Simulation summary

CsAlH₂ [Cmcm] | DFT-HSE06 | theoretical minimum vertical gap between the valence and conduction bands 1.39 eV | theoretical Eg^SOC 1.39 eV
C8H6Br4 [P21/c] | DFT-HSE06 | theoretical minimum vertical gap between the valence and conduction bands 4.16 eV | theoretical Eg^SOC 4.10 eV
Ce₆CdSi₂S₁₄ [P3] | DFT-HSE06 | theoretical minimum vertical gap between the valence and conduction bands 2.75 eV
CeHg2Co3F12 [C2/m] | DFT-HSE06 | theoretical minimum vertical gap between the valence and conduction bands 1.40 eV | theoretical Eg^SOC 1.30 eV
ThTa₄O₁₂ [I4/mmm] | DFT-HSE06 | theoretical minimum vertical gap between the valence and conduction bands 3.63 eV | theoretical Eg^SOC 3.47 eV | theoretical direct band gap with SOC 3.57 eV
CuHg₂GaS₄ [I4̄] | DFT-HSE06 | theoretical minimum vertical gap between the valence and conduction bands 1.02 eV | mass density 6.21 g cm⁻³ | formation energy ΔEcp relative to the most competing phases 7 meV atom⁻¹
Ag2MnGeS4 [Pna21] | DFT-HSE06 | theoretical minimum vertical gap between the valence and conduction bands 2.33 eV
B₅C₂ [C2/c] | DFT-HSE06 | theoretical minimum vertical gap between the valence and conduction bands 3.99 eV
K8Al2O7 [P21/c] | DFT-HSE06 | theoretical minimum vertical gap between the valence and conduction bands 3.78 eV
IrPTe [Pmn21] | DFT-HSE06 | theoretical minimum vertical gap between the valence and conduction bands 1.83 eV | theoretical Eg^SOC 0.82 eV | theoretical direct band gap with SOC 1.59 eV
Zn2SnGeN4 [Pc] | r²SCANh | theoretical minimum vertical gap between the valence and conduction bands 2.06 eV | theoretical Eg^SOC 2.06 eV | mass density 6.39 g cm⁻³ | formation energy ΔEcp relative to the most competing phases 4 meV atom⁻¹
NiIn₃O₆ [R3] | r²SCAN+U | theoretical minimum vertical gap between the valence and conduction bands 0.73 eV
Rb₅YbO₄ [Pmmn] | DFT-HSE06 | theoretical minimum vertical gap between the valence and conduction bands 3.02 eV
Ca₃Co₂H₁₂ [P3̄m1] | DFT-HSE06 | theoretical minimum vertical gap between the valence and conduction bands 4.59 eV | theoretical Eg^SOC 4.24 eV
PbCl2-type ThS₂ | BLYP | theoretical minimum vertical gap between the valence and conduction bands 1.51 eV
RbKAgF₄ [Cmcm] | DFT-HSE06 | theoretical minimum vertical gap between the valence and conduction bands 1.09 eV
Al₂CrS₄ [P1̄] | DFT-HSE06 | theoretical minimum vertical gap between the valence and conduction bands 2.46 eV
CsYS4 [P4/nbm] | DFT-HSE06 | theoretical minimum vertical gap between the valence and conduction bands 2.24 eV | theoretical Eg^SOC 2.01 eV
Na₄CaGe₂Se₆ [C2] | DFT-HSE06 | theoretical minimum vertical gap between the valence and conduction bands 2.82 eV | theoretical Eg^SOC 2.79 eV
RbNa₂NbO₄ [P2₁/m] | DFT-HSE06 | theoretical minimum vertical gap between the valence and conduction bands 5.45 eV
Na2O [Fm-3m] | r²SCAN0 | theoretical minimum vertical gap between the valence and conduction bands 4.65 eV
C₄H₁₈B₁₀N₂ [C2/c] | DFT-HSE06 | theoretical minimum vertical gap between the valence and conduction bands 3.93 eV | theoretical Eg^SOC 3.92 eV
C₁₆H₁₀N₄O₈Zn₂ [P2₁/c] | r²SCAN+rVV10 | theoretical minimum vertical gap between the valence and conduction bands 2.38 eV
Ca₂MgBi₂ [Ibam] | DFT-HSE06 | theoretical minimum vertical gap between the valence and conduction bands 1.25 eV | theoretical Eg^SOC 0.74 eV | theoretical direct band gap with SOC 0.74 eV
Ca2PuO4 [Pbam] | DFT-HSE06 | theoretical minimum vertical gap between the valence and conduction bands 3.56 eV
Tl₂AgCaCl₅ [Cmc2₁] | r²SCAN+rVV10 | theoretical minimum vertical gap between the valence and conduction bands 3.67 eV | theoretical Eg^SOC 3.06 eV
ZnAlAsSe [R3m] | DFT-HSE06 | theoretical minimum vertical gap between the valence and conduction bands 2.42 eV | theoretical Eg^SOC 2.31 eV
CsNpSiS₄ [P1̄] | DFT-HSE06 | theoretical minimum vertical gap between the valence and conduction bands 3.19 eV
Gd3AlO6 [Cmc21] | DFT-HSE06 | theoretical minimum vertical gap between the valence and conduction bands 5.93 eV
CaV₂O₆ [I4/mmm] | DFT-HSE06 | theoretical minimum vertical gap between the valence and conduction bands 2.96 eV | mass density 3.12 g cm⁻³ | formation energy ΔEcp relative to the most competing phases 151 meV atom⁻¹
Ag₂SiF₆ [C2/m] | DFT-HSE06 | theoretical minimum vertical gap between the valence and conduction bands 4.76 eV | theoretical Eg^SOC 4.44 eV
o-MgB₁₂C₂ | DFT-HSE06 | theoretical minimum vertical gap between the valence and conduction bands 3.11 eV | theoretical Eg^SOC 2.94 eV